[r²SCAN+U] Ca7Ni12VO32 (P1): unit cell volume = 572.0 Å³, number of atoms in the cell = 52
[DFT-PBEsol] MnPbTeO₆ (P312) (remark: not the ground state): unit cell volume (Z = 1) = 121.2 Å³